First-principles data

crystal; symmetry; system; method; electronic heat capacity coefficient γ [mJ/(mol K²)]
WTi3; Cmcm, orthorhombic; (001) surface plane, 4.4 Å slab; PBEsol+DMFT; 20.600
SnZnTi2; P4/mmm, tetragonal; -; PBEsol+DMFT; 10.692
CoIr3; I4/mmm, tetragonal; -2% axial strain in the [001] direction; PBEsol+DMFT; 15.612
Zn2Pt2Ti; C2/m, monoclinic; (001) surface plane, 4.4 Å slab; PBEsol+DMFT; 10.380